{"compound": "Ta2NbMn", "space_group": "P4/mmm", "method": "r²SCAN", "states at the Fermi level [per eV per atom]": 0.65}
{"compound": "Ga₆Co₅Fe", "space_group": "Immm, No. 71", "method": "r²SCAN", "states at the Fermi level [per eV per atom]": 0.30}
{"compound": "Au₂AgRhSc₄", "space_group": "R3̄m, No. 166", "method": "r²SCAN", "states at the Fermi level [per eV per atom]": 0.70}
{"compound": "La2FeRu2", "space_group": "Immm", "method": "r²SCAN", "states at the Fermi level [per eV per atom]": 0.48}
{"compound": "RuNb₈", "space_group": "I4/mmm, No. 139", "method": "r²SCAN", "states at the Fermi level [per eV per atom]": 0.91}
{"compound": "Al₂Fe", "space_group": "Pnma, No. 62", "method": "r²SCAN", "states at the Fermi level [per eV per atom]": 0.41}
{"compound": "CoFeLaSi₂", "space_group": "I4̄m2, No. 119", "method": "r²SCAN", "states at the Fermi level [per eV per atom]": 0.65}
{"compound": "GaAu₂Mg₄", "space_group": "R3̄m, No. 166", "method": "r²SCAN", "states at the Fermi level [per eV per atom]": 0.33}
{"compound": "SnAu₇", "space_group": "C2/m, No. 12", "method": "r²SCAN", "states at the Fermi level [per eV per atom]": 0.30}
{"compound": "Eu2Co12P7", "space_group": "P-6", "method": "r²SCAN", "states at the Fermi level [per eV per atom]": 0.41}
{"compound": "Ga₈RuSc₂", "space_group": "P4/mmm, No. 123", "method": "r²SCAN", "states at the Fermi level [per eV per atom]": 0.27}
{"compound": "W2Mo5", "space_group": "R-3m", "method": "r²SCAN", "states at the Fermi level [per eV per atom]": 0.50}